Computed values

trigonal SrMg2F6 (No. 162) was studied in DFT (PBEsol) (remark: without LO-TO splitting), where its highest phonon wavenumber at q = 0 (without LO–TO splitting) equals 464 cm⁻¹.

tetragonal CsTlRuO4 (No. 82) was studied in r²SCAN+rVV10 shifted to the HSE06 gap, where its refractive index n (λ → ∞) equals 1.90, its high-frequency dielectric constant ε∞ equals 3.60, its refractive index at 589 nm equals 2.10, its long-wavelength birefringence equals 0.034, its double refraction for 589 nm light equals 0.015 and its optical absorption edge at 1 μm⁻¹ (direct transitions only) equals 2.30 eV.

Within r2SCAN meta-GGA, orthorhombic ordered Mg0.8Cd0.2S (No. 36) is found to have a volume per atom of 23.2 Å³/atom.

Within r²SCAN+rVV10, hexagonal Ca6IrTe2 (No. 189) is found to have a formation energy per atom of -0.90 eV per atom.

Within HSE06 hybrid DFT, orthorhombic Rb3Al2Bi3 (No. 63) is found to have a theoretical bandgap of 0.85 eV.

Within r²SCAN+rVV10, the (111) surface of InTe (Fm-3m) is found to have a specific surface energy of 0.40 J/m2.

Within HSE06 hybrid DFT, the Si_{Zr}-O_{i} associate in monoclinic ZrO2 (remark: the host may rearrange around Si_Zr–O_i(+2)) is found to have a complex binding energy for Si_{Zr}^{0} + O_{i}^{2+} -> (Si_{Zr}–O_{i})^{2+} (energy released on pairing) of 1.02 eV.

Within HISS, monoclinic Co3RuAg6Cu6 (No. 6) (uniaxial [100] strain of +0.5%) is found to have a magnetic moment of 0.50 μB/atom.

the (11-1) monoclinic Bi2Te2O7 surface (No. 12) (outermost layer BiO2, subsurface Te) was studied in r2SCAN meta-GGA, where its specific surface energy equals 0.15 J/m2.

Within r²SCAN+D3(BJ)-ATM, orthorhombic Ca2ThS4 (No. 65) is found to have a formation energy per atom of -2.39 eV per atom.

Within r²SCAN+D4, orthorhombic ScGeTe4 (No. 36) is found to have an interlayer slip barrier per unit area of 6.03 meV Å⁻².

Within r²SCAN50, RbCdP (P63/mmc) is found to have a theoretical Eg (direct) of 3.131 eV.

Within r2SCAN meta-GGA, monoclinic Hf2NiP (No. 11) is found to have an average Hf Bader charge of 1.53 e, an average Ni Bader charge of -1.40 e and an average P Bader charge of -1.67 e.

Within r²SCAN+rVV10, tetragonal C24H20AsI (No. 82) is found to have an energy above the convex hull of 183 meV/atom, a cohesive energy of 5.10 eV per atom, a mass per unit volume of 1.76 g/cm3 and a heat of formation with spin-orbit effects included of 0.038 eV per atom.

orthorhombic Y3Pd3Al (No. 63) was studied in r2SCAN meta-GGA, where its spectral width of the indefinite-permittivity range equals 0.00 eV and its interband ε2 averaged over 800–2500 nm equals 50.

The 193Ir nuclear gamma resonance (NGR) spectrum of tetragonal YScIr2 (No. 123) was studied in r2SCAN meta-GGA, where its Ir Mössbauer isomer shift with respect to iridium metal equals 1.23 mm/s.

cubic Co5PtS8 (No. 216) was studied in r2SCAN meta-GGA, where its real dielectric function ε1(633 nm) equals 5.8 and its imaginary dielectric function ε2(633 nm) equals 16.

Within HSE06 with spin–orbit coupling, monoclinic Sr2Sb2O2S3 (No. 12) is found to have a Seebeck coefficient at zero doping and T = 900 K of -40 μV K⁻¹.

Within HSE06 hybrid DFT, cubic Rb3YF6 (No. 225) is found to have a theoretical bandgap of 7.87 eV.

Within PBEsol+DMFT, hexagonal CoB (No. 194) is found to have a largest lasting magnetic moment of any d shell in the paramagnetic regime of 0.066 μB, a max. d-shell μ_inst of 1.398 μB and a quasiparticle mass enhancement 1/Z of 1.219.

Within r²SCAN+U, NiCoFeO4 (Imma) (at 300 K) is found to have a κL along a of 42 W m-1 K-1, a κ_lat (b axis) of 38 W m-1 K-1 and a κL,c of 38 W m-1 K-1.

Within r2SCAN meta-GGA, a film of a-Ga0.7Al0.3O1.09N0.27 on GaN (remark: a learned potential made the glass) is found to have a density of the dielectric of 4.457 g/cm3 and a gate dielectric optical permittivity ε_opt of 3.575.

Sc_{Ta} in orthorhombic ScTaO4 (No. 30) was studied in r²SCAN with HSE06 band edges, where its zero-phonon line for electron capture in charge state -1 equals 3.88 eV, its Franck–Condon relaxation energy on electron trapping by the -1 charge state equals 1.14 eV, its average phonon energy for electron capture in charge state -1 equals 59 meV, its lower bound on the electron–phonon coupling strength (Huang–Rhys S) for electron capture at defect charge -1 equals 19.3, its classical electron capture barrier ΔEb (initial charge -1) equals 1.66 eV and its emission maximum assuming radiative electron capture by a center of charge -1 equals 2.75 eV.

an In(101) contact to monolayer MoSe2 was studied in r²SCAN+rVV10, where its unrelaxed work of separation W_sep equals 0.454 J/m2, its out-of-plane spacing between the 2D layer and the electrode equals 3.23 angstrom, its work function Φ of the contact equals 3.92 eV and its change in vacuum level upon adsorption of the 2D material equals 0.262 eV.